First-principles data

At the r2SCAN, quasi-harmonic to first order, at constant pressure, with the electrons' part, if any level, elpasolite-type K$_{2}$LiFeF$_{6}$ shows a heat capacity at constant pressure at 300 K (r2SCAN) of 230 J/(mol K).

At the r2SCAN, quasi-harmonic to first order, at constant pressure, with the electrons' part, if any level, CoAlB$_{3}$O$_{7}$(OH) (Fmm2, #42) shows a heat capacity at constant pressure at 300 K (r2SCAN) of 178 J/(mol K).

At the r2SCAN, quasi-harmonic to first order, at constant pressure, with the electrons' part, if any level, MnCu$_{3}$ (P6$_{3}$/mmc, #194) shows a heat capacity at constant pressure at 300 K (r2SCAN) of 98.0 J/(mol K).

At the r2SCAN, quasi-harmonic to first order, at constant pressure, with the electrons' part, if any level, Co$_{2}$Si (Pnma, #62) shows a heat capacity at constant pressure at 300 K (r2SCAN) of 67.8 J/(mol K). Experiment gives Co2Si (Pnma) a heat capacity of 70.67 J/(mol K) (298.15 K).

According to r2SCAN, quasi-harmonic to first order, at constant pressure, with the electrons' part, if any, Hf$_{2}$TaSi$_{2}$ (P4/mbm, #127) has a heat capacity at constant pressure at 300 K (r2SCAN) of 113.5 J/(mol K).

At the r2SCAN, quasi-harmonic to first order, at constant pressure, with the electrons' part, if any level, Re$_{4}$Os$_{5}$B (P$\bar{6}$m2, #187) shows a heat capacity at constant pressure at 300 K (r2SCAN) of 231 J/(mol K).

According to r2SCAN, quasi-harmonic to first order, at constant pressure, with the electrons' part, if any, CaThNb$_{2}$O$_{8}$ (C2, #5) has a heat capacity at constant pressure at 300 K (r2SCAN) of 235 J/(mol K).

At the r2SCAN, quasi-harmonic to first order, at constant pressure, with the electrons' part, if any level, Pd$_{20}$Te$_{7}$ (R$\bar{3}$, #148) shows a heat capacity at constant pressure at 300 K (r2SCAN) of 680 J/(mol K).

At the r2SCAN, quasi-harmonic to first order, at constant pressure, with the electrons' part, if any level, Na$_{5}$Sr$_{6}$Mg$_{7}$ (P$\bar{3}$m1, #164) shows a heat capacity at constant pressure at 300 K (r2SCAN) of 461 J/(mol K).

At the r2SCAN, quasi-harmonic to first order, at constant pressure, with the electrons' part, if any level, B11 TiCu shows a heat capacity at constant pressure at 300 K (r2SCAN) of 47.6 J/(mol K).

At the r2SCAN+rVV10, quasi-harmonic to first order, at constant pressure, with the electrons' part, if any level, Sb4Te3 (R-3m) shows a heat capacity at constant pressure at 300 K (r2SCAN) of 174.3 J/(mol K).

According to r2SCAN, quasi-harmonic to first order, at constant pressure, with the electrons' part, if any, Nb$_{4}$CrSi$_{3}$ (I4/mcm, #140) has a heat capacity at constant pressure at 300 K (r2SCAN) of 180.8 J/(mol K).

According to r2SCAN, quasi-harmonic to first order, at constant pressure, with the electrons' part, if any, ordered InAs$_{0.25}$P$_{0.75}$ (Amm2, #38) has a heat capacity at constant pressure at 300 K (r2SCAN) of 46.0 J/(mol K).

At the r2SCAN, quasi-harmonic to first order, at constant pressure, with the electrons' part, if any level, La$_{8}$NiRh$_{5}$ (I$\bar{4}$, #82) shows a heat capacity at constant pressure at 300 K (r2SCAN) of 354 J/(mol K).

According to r2SCAN, quasi-harmonic to first order, at constant pressure, with the electrons' part, if any, MgAl$_{2}$O$_{4}$ (R$\bar{3}$, #148) has a heat capacity at constant pressure at 300 K (r2SCAN) of 114.8 J/(mol K). In experiments on MgAl2O4 (spinel, Fd-3m), the heat capacity is 113 J/(mol K).

According to r2SCAN, quasi-harmonic to first order, at constant pressure, with the electrons' part, if any, Pt$_{2}$HfO$_{6}$ (Pmn2$_{1}$, #31) has a heat capacity at constant pressure at 300 K (r2SCAN) of 163.8 J/(mol K).

According to r2SCAN, quasi-harmonic to first order, at constant pressure, with the electrons' part, if any, Zr$_{2}$TiC$_{3}$ (P$\bar{3}$m1, #164) has a heat capacity at constant pressure at 300 K (r2SCAN) of 112.8 J/(mol K).

According to r2SCAN, quasi-harmonic to first order, at constant pressure, with the electrons' part, if any, Zr8SnSi7 (P-1) has a heat capacity at constant pressure at 300 K (r2SCAN) of 363 J/(mol K).

At the r2SCAN, quasi-harmonic to first order, at constant pressure, with the electrons' part, if any level, BaBeSiO4 (Cm) shows a heat capacity at constant pressure at 300 K (r2SCAN) of 116.9 J/(mol K).

According to r2SCAN, quasi-harmonic to first order, at constant pressure, with the electrons' part, if any, Cu$_{3}$AsSe$_{3}$S (Cm, #8) has a heat capacity at constant pressure at 300 K (r2SCAN) of 193.6 J/(mol K).

According to r2SCAN, quasi-harmonic to first order, at constant pressure, with the electrons' part, if any, BeGaBO$_{4}$ (R$\bar{3}$, #148) has a heat capacity at constant pressure at 300 K (r2SCAN) of 100.8 J/(mol K).

At the r2SCAN, quasi-harmonic to first order, at constant pressure, with the electrons' part, if any level, rocksalt ZrN (Fm$\bar{3}$m, #225) shows a heat capacity at constant pressure at 300 K (r2SCAN) of 40.8 J/(mol K). As measured, it has a heat capacity of 40.27 J/(mol K) (298 K).

At the r2SCAN, quasi-harmonic to first order, at constant pressure, with the electrons' part, if any level, 2H-CuScO$_{2}$ (P6$_{3}$/mmc, #194) shows a heat capacity at constant pressure at 300 K (r2SCAN) of 78.8 J/(mol K).

At the r2SCAN, quasi-harmonic to first order, at constant pressure, with the electrons' part, if any level, La$_{6}$FeSn$_{2}$ (Fm$\bar{3}$m, #225) shows a heat capacity at constant pressure at 300 K (r2SCAN) of 229.5 J/(mol K).